Computed values

Cs2Mg2SbBi (#99)
functional: PBEsol
remark: doubtful
εs: 13.4

K2Cd(SeO4)2·2H2O (P-1)
functional: r²SCAN
CBM effective mass: 0.51 m₀

amorphous Se0.6Ge0.22Sb0.18
functional: r2SCAN+rVV10
remark: a learned potential made the glass
electronic dielectric constant: 8.65
static dielectric constant κ: 17.0

Ca8AuP5 (#82)
functional: r²SCAN
formation energy: -1.28 eV atom⁻¹

C15H18INO (P-1)
functional: HSE06
calculated smallest direct gap: 4.04 eV
calculated SOC-corrected band gap: 4.02 eV
calculated min. direct gap (incl. SOC): 4.05 eV

Sr2MgCu4Ge3 (#115)
functional: r²SCAN
ε2^inter(3 eV): 9.1
ε2^inter(5 eV): 6.1

Mn3(P2O7)2 (#1)
functional: r2SCAN+U shifted to the HSE06 gap
calculated absorption edge offset above Eg: 0.01 eV
direct-transition absorption onset at α = 10 × 10⁴ cm⁻¹: 1.48 eV
α_dir(589 nm): 3.3 per μm
ideal solar cell efficiency η (thickness L = 0.5 μm, direct absorption): 31.3 %

C28H28CuN14 (P-1), (111) surface, ending in H over N (out of C2HN2), C, H (out of CH), C, HN2, C (out of CH), CHN, H, H, H, C2HN (out of C2HN2), CH, CH3 and C2H2, from the bulk band edges
functional: HSE06
CBM depth below vacuum: 2.76 eV

In1.75Ga5.25Te10 (#155), disordered solid solution
functional: HSE06
Ec(k ≈ (0, 0.6, 0.48)) − E_VBM: 1.69 eV
band gap to the lowest conduction state at the zone centre (Γ): 1.91 eV

Sc6P2Te3S (#2)
functional: SG4
N(E) within ~0.4 eV of EF: 0.431 states/eV per atom

NdNi2As2 (#139), (1 0 3)-oriented surface, terminated by Ni over As
functional: r²SCAN
mean of the two principal surface stresses (tension positive): 1.2 N/m

FrRa2Nb3O10 (#123)
functional: r²SCAN
electron effective mass in the ab plane: 0.31 m₀

NASICON-type CsHf2(PO4)3
functional: r²SCAN
stiffness coefficient c11: 158 GPa
stiffness coefficient c12: 70.9 GPa
stiffness coefficient c13: 107 GPa
stiffness coefficient c33: 233 GPa
stiffness coefficient c44: 92.3 GPa
stiffness coefficient c14: -13.5 GPa

Cs3CuU4V4O24 (#1)
functional: r²SCAN
bulk modulus B: 41 GPa

rutile-type FeF2
functional: HSE06
calculated band gap Eg: 3.59 eV

Zn6S2Te3Se (P1)
functional: PBEsol
atomic volume: 23.8 Å^3/atom

SrCaMgSbAs (#36), La substitutional on Sr
functional: r2SCAN+rVV10 with HSE06 band edges
ε(1+/0) − Ev: 1.54 eV
Ec − ε(1+/0): 0.02 eV

Ca4SnSe5 (#12), p-type transport
functional: HSE06+SOC
S at carrier concentration 1e+18 cm⁻³ and T = 600 K: 683 μV/K
S at carrier concentration 1e+19 cm⁻³ and T = 600 K: 484 μV/K
S at carrier concentration 1e+20 cm⁻³ and T = 600 K: 288 μV/K
S at carrier concentration 1e+21 cm⁻³ and T = 600 K: 108 μV/K

β-Ga2O3, complex of a Sn substitutional on Ga and a Ti substitutional on Ga
functional: HSE06
ε(2+/1+) − Ev: 3.13 eV
Ec − ε(2+/1+): 1.05 eV

Hf2Zr2S3Se5 (#156)
functional: LDA
remark: doubtful: the gap is so narrow that the bands may be inverted
CBM effective mass: 0.46 m₀

Y2RuPdGa4 (#38)
functional: r²SCAN
optical absorption per unit volume of a small spherical particle in water between 400 and 700 nm: 18 μm²/μm³
optical absorption per unit volume of a small spherical particle in water between 700 and 1350 nm: 6.3 μm²/μm³

PbScInCl6 (#149)
functional: r2SCAN shifted to the HSE06 gap+SOC
long-wavelength index of refraction: 1.94
clamped-ion dielectric permittivity ε(∞): 3.78
n at 589 nm: 2.02
zero-frequency electronic birefringence Δn(0): 0.060
double refraction for 589 nm light: 0.069
reciprocal dispersive power: 17

VCoSiGe (#25), 1 + 1 superlattice
functional: HSE06
formation energy: -0.18 eV atom⁻¹

HT-TiPtGe (Pnma)
functional: r2SCAN+SOC
remark: The undoped crystal's own electrons and holes change the coefficient by 10 μV/K or more up to 10²⁰ per cm³ at 300 K, up to 10²¹ at 600 K and up to 10²¹ at 900 K, and the second set's often at heavier doping and lower temperature too. Those values hang on the overlap, and on giving electrons and holes the same relaxation time. HSE06 gives these bands no gap
S_undoped(300 K): 25 μV/K
S_undoped(600 K): 13 μV/K
S_undoped(900 K): 12 μV/K

BaNd2O4 (Pnma)
functional: r²SCAN
remark: 4f levels left out
E_hull: 0.0 meV per atom
crystal density: 6.76 g/cm³

TiS2 (#205)
functional: r2SCAN+D3(BJ)
shear sound speed (polycrystalline): 3.621 km/s
Debye temperature from elastic constants: 463.4 K
lab value: TiS2 (P-3m1): Debye temperature 234 K (powder, calorimetric, from T^3 term, counting one atom per formula unit, low-temperature heat capacity)

KAl(SeO4)2 (#147)
functional: HSE06
calculated band gap Eg: 5.85 eV

Ba2Sr5Zn (#55)
functional: r²SCAN
net spin moment: 0.10 μB/atom

C11H8Br3HgN3O (C2/m)
functional: r2SCAN+rVV10
CBM effective mass: 3.90 m₀

Sc5Al3C4 (#127)
functional: r²SCAN
3d-projected local density of states at the Fermi level per eV per scandium atom: 0.42
3p-projected local density of states at the Fermi level per eV per aluminum atom: 0.21
2p-projected local density of states at the Fermi level per eV per carbon atom: 0.084

KSr2SbCl8 (#10)
functional: r2SCAN+rVV10
electron mass 2° off the [101] direction: 0.46 m₀
electron mass 2° off the [10−1] direction: 8.9 m₀

Sr3In9Al2 (#71)
functional: r²SCAN
In–Al nearest-neighbor distance: 2.87 Å
minimum In–In interatomic distance: 2.90 Å
Sr–Al nearest-neighbor distance: 3.46 Å
Sr–In nearest-neighbor distance: 3.53 Å